crystal & symmetry & theory & CBM effective mass [m_e] \\
\hline
Fr2KInCl6 & Fm-3m & r²SCAN+rVV10 & 0.55 \\
Na3PmTb2Se6 & C2/m & r²SCAN+rVV10 & 0.49 \\
SrHfVO5 & C2/c & r²SCAN+U & 2.20 \\
Cd3HgS3Se & Amm2 & PBEsol+U & 0.05 \\